Simulation summary

HSE06 hybrid DFT predicts that CrBaF₅ (P2₁2₁2₁) has a calculated band gap of 5.84 eV.